Simulation summary

Task: estimate the r2SCAN shifted to the HSE06 gap result for La<sub>2</sub>(CN<sub>2</sub>)NI in Cmmm.
Answer: refractive index n<sub>a</sub> at 589 nm 2.34, refractive index n along [010] at λ = 589 nm 2.46 and refractive index along the c axis at 589 nm 2.32